Cd₂PdPuO₆ (C2/m)
functional: r²SCAN
hole effective mass along [010]: 1.7 m_0
hole effective mass at 4° from the c axis: 4.2 m_0
valence-band hole effective mass at an angle of 4° to the reciprocal axis a*: 29 m_0

CePaTe₄ (Imm2)
functional: r²SCAN+rVV10
magnetization M: 0.33 Bohr magnetons per atom

(NH4)2VOF4·H2O (P21/c)
functional: r²SCAN+U+rVV10
absolute difference between majority- and minority-spin VBM energies: 2.64 eV
conduction band edge splitting ΔEc between spin channels: 0.76 eV

MnFe₂Pb₃ (Cmmm)
functional: TM
magnetization M: 1.46 Bohr magnetons per atom

rock-salt CdS (Fm-3m), electrons
functional: r²SCAN+SOC
remark: The undoped crystal's own electrons and holes change the coefficient by 10 μV/K or more up to 10¹⁸ per cm³ at 600 K and up to 10¹⁹ at 900 K, and the second set's often at heavier doping and lower temperature too. Those values hang on the gap, and on giving electrons and holes the same relaxation time. r2SCAN usually makes a gap too narrow. HSE06 gives these bands a gap of 1.23 eV
Seebeck coefficient S at T = 600 K and doping concentration 1e+18 cm⁻³: -480 uV/K
Seebeck coefficient S at T = 600 K and doping concentration 1e+19 cm⁻³: -300 uV/K
Seebeck coefficient S at T = 600 K and doping concentration 1e+20 cm⁻³: -126 uV/K

LaBi₅O₉ (Cm)
functional: r²SCAN+SOC
intrinsic conductivity normalised by the relaxation time τ at 900 K: 0.00049 ×10¹⁸ per Ω m s

TiNi₂B₂ (I4/mmm)
functional: GGA-PBEsol
room-temperature resistivity: 14.6 μΩ·cm

Co₇Pd (P-6m2)
functional: GGA-PBEsol
average transport spin polarization P (phonon scattering only): 95 %
maximum spin polarization of the phonon-limited current over all directions: 97 %
absolute value of the average spin polarisation of the phonon-limited current: 95 %
phonon-limited electrical resistivity at 300 K in the lowest-resistivity direction: 2.71 μΩ·cm